monoclinic TaOBr2Cl (C2/m); r2SCAN+rVV10; hull distance 2 meV atom⁻¹; E_coh per atom 4.89 eV atom⁻¹; volumetric mass density 5.27 g/cm³; heat of formation with spin-orbit effects included -1.790 eV atom⁻¹